Calculated properties

compound; space group; theory; result
SnCaBa; P4/nmm, No. 129; r2SCAN; "band-gap shift per unit pressure -68.9 meV/GPa; calculated V(dE_g/dV) 1.97 eV; calculated direct-gap volume deformation potential aV 1.97 eV; bulk modulus under hydrostatic loading 28.5 GPa"
Ga₂Co₃V₂; R3̄m, No. 166; r2SCAN; heat of formation -0.19 eV per atom
CaSrBa₂Sb₂O; Immm, No. 71; HSE06+SOC; "intrinsic Seebeck coefficient at 600 K with DOS scattering -275 μV/K; intrinsic Seebeck coefficient at 900 K with DOS scattering -203 μV/K"
BiCu₂O₆As; Pnma, No. 62; r²SCAN+U; net spin moment 0.00 μB per atom